Calculated properties

Al₄HfMg (space group F4̄3m, cubic) was studied in r2SCAN, where its bulk elastic modulus equals 98 GPa.
AuN₄NaO₁₂ (space group P2₁/c, monoclinic) was studied in r2SCAN, where its E_form equals -0.4 eV per atom.
Within HSE06, the (210) face of ordered Ga₀.₇₅Al₀.₂₅Sb (space group P4̄3m, cubic) (a half-occupied layer of Ga termination above 2 Sb, from the bulk band edges) is found to have a surface electron affinity χ of 3.7 eV.
CHfTa (space group Pnma, orthorhombic) was studied in r2SCAN, where its ε″ (interband, 0.5 eV) equals 24, its ε″ (interband, 0.75 eV) equals 27, its ε″ (interband, 1 eV) equals 22, its ε″ (interband, 1.25 eV) equals 22, its ε″ (interband, 1.5 eV) equals 20 and its ε″ (interband, 2 eV) equals 18.